{"compound": "YHf2Ga9", "space_group": "P4/mmm, No. 123", "method": "r2SCAN", "E_hull [meV atom⁻¹]": 43, "cohesive energy per atom [eV atom⁻¹]": 3.96, "D(E_F) [per eV per atom]": 0.30, "bare Sommerfeld coefficient [mJ/(mol K²)]": 8.5, "theoretical density [g/cc]": 8.48, "formation energy E_f calculated with spin–orbit coupling (SOC) [eV atom⁻¹]": -0.426}
{"compound": "MnPd6Te", "space_group": "P4/mmm, No. 123", "method": "r2SCAN", "E_hull [meV atom⁻¹]": 51, "cohesive energy per atom [eV atom⁻¹]": 4.05, "D(E_F) [per eV per atom]": 0.66, "bare Sommerfeld coefficient [mJ/(mol K²)]": 12.40, "theoretical density [g/cc]": 10.82, "formation energy E_f calculated with spin–orbit coupling (SOC) [eV atom⁻¹]": -0.277}
{"compound": "Ba4Mg3Zn2", "space_group": "C2/m", "method": "r2SCAN", "E_hull [meV atom⁻¹]": 46, "cohesive energy per atom [eV atom⁻¹]": 1.89, "D(E_F) [per eV per atom]": 0.65, "bare Sommerfeld coefficient [mJ/(mol K²)]": 13.68, "theoretical density [g/cc]": 3.70}
{"compound": "HfZnSi", "space_group": "Pnma, No. 62", "method": "r2SCAN", "E_hull [meV atom⁻¹]": 67, "cohesive energy per atom [eV atom⁻¹]": 4.67, "D(E_F) [per eV per atom]": 0.15, "bare Sommerfeld coefficient [mJ/(mol K²)]": 1.05, "theoretical density [g/cc]": 9.50, "formation energy E_f calculated with spin–orbit coupling (SOC) [eV atom⁻¹]": -0.506}
{"compound": "SrRhHgGa2", "space_group": "P4/mmm, No. 123", "system": "on the lattice of SrCoHgGa2", "method": "PBEsol+DMFT", "electronic specific heat coefficient [mJ/(mol K²)]": 5.590}
{"compound": "Hf2Pd3Au4", "space_group": "C2/m", "method": "r2SCAN", "E_hull [meV atom⁻¹]": 5, "cohesive energy per atom [eV atom⁻¹]": 4.93, "D(E_F) [per eV per atom]": 0.29, "bare Sommerfeld coefficient [mJ/(mol K²)]": 6.12, "theoretical density [g/cc]": 15.97, "formation energy E_f calculated with spin–orbit coupling (SOC) [eV atom⁻¹]": -0.647}
{"compound": "La4InSn3", "space_group": "Pmm2", "method": "r2SCAN", "E_hull [meV atom⁻¹]": 16, "cohesive energy per atom [eV atom⁻¹]": 4.35, "D(E_F) [per eV per atom]": 0.61, "bare Sommerfeld coefficient [mJ/(mol K²)]": 11.60, "theoretical density [g/cc]": 6.56, "formation energy E_f calculated with spin–orbit coupling (SOC) [eV atom⁻¹]": -0.871}
{"compound": "Nb3C2", "space_group": "R3m, No. 160", "method": "PBEsol+DMFT", "electronic specific heat coefficient [mJ/(mol K²)]": 6.895}
{"compound": "filled skutterudite NdRu4Sb12", "method": "r2SCAN", "remark": "4f levels left out", "E_hull [meV atom⁻¹]": 0.0, "D(E_F) [per eV per atom]": 0.51, "bare Sommerfeld coefficient [mJ/(mol K²)]": 20.2, "theoretical density [g/cc]": 8.22, "formation energy E_f calculated with spin–orbit coupling (SOC) [eV atom⁻¹]": -0.370}
{"compound": "LaCo2Zn", "space_group": "Pmma, No. 51", "method": "r2SCAN", "E_hull [meV atom⁻¹]": 0.0, "cohesive energy per atom [eV atom⁻¹]": 3.89, "D(E_F) [per eV per atom]": 0.44, "bare Sommerfeld coefficient [mJ/(mol K²)]": 4.20, "theoretical density [g/cc]": 7.43}
{"compound": "Zr3SnCN", "space_group": "P-3m1, No. 164", "method": "r2SCAN", "E_hull [meV atom⁻¹]": 43, "cohesive energy per atom [eV atom⁻¹]": 6.65, "D(E_F) [per eV per atom]": 0.22, "bare Sommerfeld coefficient [mJ/(mol K²)]": 3.06, "theoretical density [g/cc]": 7.28, "formation energy E_f calculated with spin–orbit coupling (SOC) [eV atom⁻¹]": -1.195}
{"compound": "D019 Fe3Ge", "space_group": "P63/mmc", "method": "PBEsol+DMFT", "electronic specific heat coefficient [mJ/(mol K²)]": 93.80}